First-principles data

Task: estimate the r2SCAN result for Fe3Co2Ga3 (R3m).
Answer: E_hull 120 meV atom⁻¹, cohesive energy E_c 4.06 eV/atom, total density of states (TDOS) at E_F 0.52 per eV per atom, unenhanced Sommerfeld coefficient γ 9.84 mJ/(mol K²) and density 8.48 g cm⁻³

Q: What does r2SCAN+rVV10 give for non-crystalline Zn0.52In0.29Si0.19O1.335 (remark: a learned potential made the glass)?
A: The phonon entropy at 300 K is 2.55 k_B per atom and the zero-point energy is 69.2 meV atom⁻¹.

Task: estimate the PBEsol+DMFT result for cubic AgNi4Sn (F-43m, cubic).
Answer: coefficient of the T-linear term in the electronic heat capacity 27.660 mJ/(mol K²)

Task: estimate the r2SCAN result for cubic Ac4Re6O19 (I23, cubic).
Answer: E_hull 0.0 meV atom⁻¹, cohesive energy E_c 6.40 eV/atom, total density of states (TDOS) at E_F 0.09 per eV per atom, unenhanced Sommerfeld coefficient γ 6.1 mJ/(mol K²), density 9.97 g cm⁻³ and E_form (SOC) -2.477 eV/atom

Q: What does r2SCAN give for monoclinic Y2Mo2Si2C (C2/m, monoclinic)?
A: The E_hull is 0.0 meV atom⁻¹, the cohesive energy E_c is 5.87 eV/atom, the total density of states (TDOS) at E_F is 0.24 per eV per atom, the unenhanced Sommerfeld coefficient γ is 3.92 mJ/(mol K²) and the density is 5.91 g cm⁻³.

Task: estimate the PBEsol+DMFT result for orthorhombic Mg3HfTi2Ag6 (Cmmm, orthorhombic) (+1% uniaxial strain parallel to [100]).
Answer: coefficient of the T-linear term in the electronic heat capacity 40.36 mJ/(mol K²)

Task: estimate the r2SCAN result for tetragonal Zr5Fe4Zn (P4/mmm, tetragonal).
Answer: E_hull 95 meV atom⁻¹, cohesive energy E_c 4.95 eV/atom, total density of states (TDOS) at E_F 0.57 per eV per atom, unenhanced Sommerfeld coefficient γ 13.3 mJ/(mol K²) and density 7.40 g cm⁻³

Task: estimate the r2SCAN result for trigonal Y2ThRu3 (P-3m1, trigonal).
Answer: E_hull 7 meV atom⁻¹, cohesive energy E_c 5.92 eV/atom, total density of states (TDOS) at E_F 0.51 per eV per atom, unenhanced Sommerfeld coefficient γ 7.26 mJ/(mol K²), density 9.69 g cm⁻³ and E_form (SOC) -0.429 eV/atom